At the PW91 level, Ti2LiYO6 in Pmn21 shows a volume of the conventional unit cell of 220.1 Å³ and a number of atoms in the cell of 20. At the PET-MAD-S 1.6 (machine-learned potential) level, Sc3InN4 in Imm2 shows a unit cell volume of 218.4 Å³ and a number of formula units Z of 2. According to PBE, chalcopyrite GaLiTe2 has a cell volume of 492.5 Å³ and a number of formula units Z of 4. At the r2SCAN level, K2TeO3 in P-3 shows a unit-cell volume of 240.8 Å³ and a number of formula units Z of 2. According to PET-OMat-S (machine-learned potential), AlGa2In3P6 in C2 has a unit cell volume (Z = 2) of 564.2 Å³ and a volume per atom of 23.51 Å³. According to BEEF-vdW, Nb3MoRu2 in P4/mmm has a unit cell volume (6 atoms) of 98.11 Å³ and a volume per atom of 16.35 Å³. According to MACE-MPA-0 (machine-learned potential), Se in C2/m (remark: doubtful: it relaxed to a cell whose proportions differ from the given one's by over 8%) has a cell volume V (6 atoms) of 140.8 Å³. At the MACE-MPA-0 (machine-learned potential) level, Al4InAs4Sb in Imm2 shows a cell volume of 513.7 Å³ and a number of formula units Z of 2. According to PET-MAD-S 1.6 (machine-learned potential), GeSi3 in C2/m has a unit cell volume of 332.1 Å³ and a number of atoms in the cell of 16. At the r2SCAN level, Ga2MnCu3Se6 in Fdd2 shows a cell volume of 2110 Å³ and a number of formula units Z of 8. According to r2SCAN+rVV10, GaSr3Na3As4 in P63mc has a unit cell volume of 595.1 Å³ and a number of formula units Z of 2. At the r2SCAN level, Fe3Mn5K4As8 in C222 shows a unit-cell volume of 915.2 Å³ and a number of formula units Z of 2. At the PBEsol level, Zn3Ni2Ba in Cmcm shows a volume of the unit cell of 415.5 Å³ and a number of atoms in the cell of 24. According to PBE, HfTiN2 in P-6m2 has a unit cell volume of 42.79 Å³, a number of formula units Z of 1 and a volume per atom of 10.70 Å³. At the HSE06 level, Mg2Cd3Se4Te in Imm2 shows a volume of the unit cell of 580.9 Å³ and a number of formula units Z of 2. According to r2SCAN+U+rVV10, Ba4MnCrO4(CO3)2 in C2 has a cell volume of 521.3 Å³ and a number of formula units Z of 2.